Simulation summary

Calculations on Ba₃Fe₃O₆(BO₃)₂ (R3̄m, No. 166) with r²SCAN+U (remark: the magnetic order is undecided) yield a total spin moment per formula unit of 8.0 μB. With r²SCAN+rVV10, we obtain for PtV₂Ge₄ (R3̄m, No. 166) (remark: another spin order may be lower) a net moment of 3.07 μB/formula unit. With mBJ, we obtain for CoCaCr₄O₈ (F4̄3m, No. 216) (remark: not the ground state) a net magnetic moment of 15.00 μB/formula unit. With r2SCAN meta-GGA, we obtain for U₂Co₃Al (P6₃/mmc, No. 194) a total magnetic moment of 0.00 μB per formula unit. Calculations on Ba₆AuScHf₂Ti₂O₁₈ (Immm, No. 71) with r2SCAN meta-GGA yield a total magnetic moment per formula unit of 0.00 μB. With r2SCAN meta-GGA, we obtain for CrPd₅Pt₂ (Pbam, No. 55) a total spin moment of 0.00 μB per formula unit. With r²SCAN+rVV10, we obtain for CeHBr₂ (R3m, No. 160) a total magnetic moment per formula unit of 0.00 μB. With r2SCAN meta-GGA, we obtain for TlCu₃O₂ (P3̄m1, No. 164) a total magnetic moment per formula unit of 0.00 μB. Calculations on Mn₂SiO₄ (I4̄2m, No. 121) with DFT (PBE) (remark: not the ground state) yield a total magnetic moment of 10.00 μB per formula unit. With r²SCAN+U, we obtain for Sr₂NiMnO₆ (Fm3̄m, No. 225) a total magnetic moment per formula unit of 3.0 μB. Calculations on Sr₁₆Au₂Zr₃Ti₁₁O₄₈ (P1, No. 1) with r²SCANh yield a total magnetization per formula unit of 0.00 μB. Calculations on AuPS (Pnma, No. 62) with r2SCAN meta-GGA yield a total magnetic moment of 0.00 μB per formula unit.